Simulation summary

DFT-r2SCAN predicts that Mn1 Pd2 Ti1 (space group I4/mmm) (remark: metallic, and in good metals electrons carry most of the heat) has a B/G of 2.34, a longitudinal speed of sound of 5.29 km s⁻¹, a shear wave velocity of 2.76 km s⁻¹, an average elastic wave velocity vm of 3.09 km s⁻¹, a θD of 373 K and a κph,min of 0.99 W/m-K.
DFT-r2SCAN gives the (101) Ag1 Sr1 surface (space group Pnma) (Ag-terminated, with 3 Sr beneath) an outward shift δz of outer Ag atoms with respect to mid-slab of -0.24 Å.